Simulation summary

At the r2SCAN+DMFT at 600 K with a fixed double counting, paramagnetic level, AcFeNi2 (No. 166) (double counting: fixed, bands: r2scan, kelvin: 600) shows an Eg (DMFT, paramagnetic) of 0.0 eV, a maximum single-axis long-lived local moment of the paramagnetic phase from DMFT of 2.04 μB and a largest equal-time local moment along one axis in DMFT of 2.42 μB.
According to r2SCAN+DMFT at 600 K with a fixed double counting, paramagnetic, Ba3Fe4Pd2As6 (No. 139) (double counting: fixed, bands: r2scan, kelvin: 600) has an Eg (DMFT, paramagnetic) of 0.0 eV.
According to r2SCAN+DMFT at 600 K with a fixed double counting, paramagnetic, Ti8C3N2 (No. 166) (double counting: fixed, bands: r2scan, kelvin: 600) has an Eg (DMFT, paramagnetic) of 0.0 eV, a DMFT mass renormalization of 1.13, a DMFT electronic specific heat coefficient per formula unit of 15.6 mJ/(mol K²), a maximum single-axis long-lived local moment of the paramagnetic phase from DMFT of 0.10 μB and a largest equal-time local moment along one axis in DMFT of 1.55 μB.
According to r2SCAN+DMFT at 600 K with a fixed double counting, paramagnetic, NbFeBe4 (F-43m) (double counting: fixed, bands: r2scan, kelvin: 600) has an Eg (DMFT, paramagnetic) of 0.0 eV, a DMFT mass renormalization of 1.19, a DMFT electronic specific heat coefficient per formula unit of 7.3 mJ/(mol K²), a maximum single-axis long-lived local moment of the paramagnetic phase from DMFT of 0.16 μB and a largest equal-time local moment along one axis in DMFT of 1.74 μB.